DFT results

formula & symmetry & system & functional & remark & result & experiment \\
\hline
MgHg2Te3 & Cc & - & r2SCAN+SOC & The undoped crystal's own electrons and holes change the coefficient by 10 μV/K or more up to 10¹⁸ per cm³ at 600 K and up to 10¹⁹ at 900 K, and the second set's often at heavier doping and lower temperature too. Those values, of which some even have their sign reversed, hang on the gap, and on giving electrons and holes the same relaxation time. r2SCAN usually makes a gap too narrow. HSE06 gives these bands a gap of 0.77 eV & intrinsic σ/τ along the most conductive axis at room temperature 0.00017 ×10¹⁸ per Ω m s; intrinsic σ/τ along the most conductive axis at 600 K 0.038 ×10¹⁸ per Ω m s; intrinsic σ/τ along the most conductive axis at 900 K 0.28 ×10¹⁸ per Ω m s; undoped electrical conductivity over relaxation time along the second principal axis at room temperature 0.00016 ×10¹⁸ per Ω m s; undoped electrical conductivity over relaxation time along the second principal axis at 600 K 0.037 ×10¹⁸ per Ω m s; undoped electrical conductivity over relaxation time along the second principal axis at 900 K 0.28 ×10¹⁸ per Ω m s & - \\
InGaZnO$_{4}$ glass & - & rhenium on the gallium site, mean over sites & DFT-r2SCAN & the same calculation in HSE06 failed its lab check; a learned potential made the glass; only 2 of 6 sites gave a value & acceptor ionization energy (0/-1) 2.24 eV; trap level E$_{t}$ − E$_{v}$ (+1/-1) 2.15 eV & - \\
Cs$_{4}$Mn$_{3}$F$_{10}$ & No. 139 & - & r2SCAN+U & - & hull distance 1 meV per atom; ρ$_{calc}$ 4.89 g/cm3 & - \\
(001) Eu$_{2}$Zn$_{2}$P$_{3}$ surface & No. 12 & - & r2SCAN+rVV10 & - & electron work function 2.76 eV & - \\
CdInSbTe & R3m & holes & r2SCAN+SOC & The undoped crystal's own electrons and holes change the coefficient by 10 μV/K or more up to 10¹⁸ per cm³ at 600 K and up to 10¹⁹ at 900 K, and the second set's often at heavier doping and lower temperature too. Those values, of which some even have their sign reversed, hang on the gap, and on giving electrons and holes the same relaxation time. r2SCAN usually makes a gap too narrow. HSE06 gives these bands a gap of 0.55 eV & maximum power factor divided by relaxation time at room temperature with a Seebeck coefficient magnitude of at least 100 μV/K 4.1 ×10¹⁰ W/(m K² s) & - \\
PtBiSe & Pmn21 & +0.75% shear strain between [001] and [100] & DFT-r2SCAN & - & calculated energy gap 0.00 eV & unstrained PtBiSe (pyrite type): band gap = 0 eV (a metal, no gap) \\
BaMgP$_{2}$O$_{7}$ & No. 14 & - & DFT-r2SCAN & - & elastic constant C$_{44}$ 39.1 GPa; elastic constant C$_{55}$ 37.4 GPa; elastic constant C$_{66}$ 52.1 GPa; elastic constant C$_{15}$ -5.5 GPa; elastic constant C$_{25}$ -4.7 GPa; elastic constant C$_{35}$ 2.3 GPa & - \\
Na$_{2}$SrGeSb$_{2}$(PO$_{4}$)$_{6}$ & No. 146 & - & DFT-r2SCAN & - & ρ$_{calc}$ 3.67 g/cm3; energy relative to competing phases 27 meV per atom; crystal binding energy relative to isolated atoms 5.06 eV/atom & - \\
CaPbHf2O6 & Imm2 & +1% biaxial strain in the (100) plane & DFT-r2SCAN & without LO-TO splitting & highest Γ-point phonon frequency 792 cm^-1 & - \\
LiNbO3-type ZnSnO$_{3}$ & - & magnesium at an interstitial site (Mg$_{\mathrm{i}}$) & a hydrogen-like model (on r2SCAN's band mass) & a hydrogen-like estimate & position of the defect's donor level below E$_{CBM}$ 0.01 eV; deepest defect level measured from the nearest band edge 0.05 eV & - \\
IrS$_{2}$ & No. 62 & - & HSE06+SOC & - & Seebeck tensor component S$_{bb}$ at 600 K without doping 319 μV/K; Seebeck tensor component S$_{bb}$ at 900 K without doping 315 μV/K & - \\
SmYbSe$_{3}$ & No. 63 & - & r2SCAN+rVV10 & - & N(E$_{F}$) including spin-orbit coupling 0.49 per eV per atom & - \\